DFT results

Q: What does band alignment (HSE06, as a correction to r²SCAN) give for a (010)-oriented CdFHO surface in P2₁2₁2₁ (against: Si) (remark: edges about 1.0 eV higher on a face of like energy)?
A: The barrier for electrons from silicon by HSE06 is -0.03 eV, the barrier for holes from silicon by HSE06 is 2.69 eV and the limiting barrier from silicon by HSE06 is -0.03 eV.